Computed values

* Ti4CON2 in No. 10: r²SCAN ΔE_hull 17 meV atom⁻¹, cohesive energy per atom 6.79 eV atom⁻¹, DOS at E_F 0.37 per eV per atom, γ_bare 6.96 mJ/(mol K²), crystal density 5.29 g/cm^3
* CoFeTe4 in No. 10: r2SCAN+rVV10 ΔE_hull 49 meV atom⁻¹, cohesive energy per atom 3.42 eV atom⁻¹, DOS at E_F 0.38 per eV per atom, γ_bare 5.46 mJ/(mol K²), crystal density 7.38 g/cm^3, E_form (SOC) -0.098 eV atom⁻¹
* Mo3PtCuN in No. 198: r²SCAN ΔE_hull 0.0 meV atom⁻¹, cohesive energy per atom 5.55 eV atom⁻¹, DOS at E_F 0.31 per eV per atom, γ_bare 4.44 mJ/(mol K²), crystal density 12.06 g/cm^3, E_form (SOC) -0.342 eV atom⁻¹
* C14 LuRu2: r²SCAN ΔE_hull 0.0 meV atom⁻¹, cohesive energy per atom 6.03 eV atom⁻¹, DOS at E_F 1.00 per eV per atom, γ_bare 7.05 mJ/(mol K²), crystal density 12.29 g/cm^3